DFT results

crystal	space group	functional	result
WFe2Ba3O9	P-3m1, #164	r²SCAN+U	distance to the next valence band of its spin 0.00 eV
K2NiN4O12	Cc, #9	r²SCAN+U	distance to the next valence band of its spin 0.00 eV; distance to the valence top of the other spin 0.18 eV
PtK5O2Te	P4/mmm, #123	r²SCAN+rVV10	distance to the next valence band of its spin 0.25 eV
NpTl2RbCl6	R3, #146	r²SCAN+rVV10	distance to the next valence band of its spin 0.13 eV; distance to the valence top of the other spin 2.19 eV